## monoclinic ZnSeF (C2, #5), ε_biax = +1.6% in the (001) plane
HSE06 results
lowest Γ-point phonon frequency excluding acoustic modes (imaginary reported as negative): 62.71 cm^-1

## Sc4SnO (C2/c)
r²SCAN results
atomic volume: 19 A^3/atom

## non-crystalline Al₀.₆₂B₀.₃₈O₀.₆₁₄N₀.₅₉
r²SCAN with HSE06's shift results
remark: a learned potential made the glass
calculated Tauc-plot optical bandgap: 4.633 eV
n at 633 nm: 1.825

## orthorhombic Au₂Ag₄Sr (Cmmm, #65)
r²SCAN results
ε2^inter(3 eV): 3.2
ε2^inter(5 eV): 4.5

## monoclinic AmGeF₇ (P2₁, #4)
r²SCAN results
magnetization: 0.54 T

## Heusler InPd₂Sc (Fm3̄m, #225)
r²SCAN results
crystal density: 8.88 g/cm3
energy above the convex hull of competing phases: -49 meV per atom
E_coh per atom: 4.54 eV per atom
total density of states (TDOS) at EF: 0.48 per eV per atom

## orthorhombic Ag₃Sr₂Ge (Pmm2, #25)
r²SCAN results
ε2^inter(3 eV): 6.6
ε2^inter(5 eV): 3.6

## tetragonal MoLa₂O₆ (I4̄2m, #121), mobile holes (h⁺)
r²SCAN + spin-orbit coupling results
S (900 K, doping 1e+18 cm⁻³): 840 uV/K
S (900 K, doping 1e+19 cm⁻³): 642 uV/K
S (900 K, doping 1e+20 cm⁻³): 443 uV/K
S (900 K, doping 1e+21 cm⁻³): 244 uV/K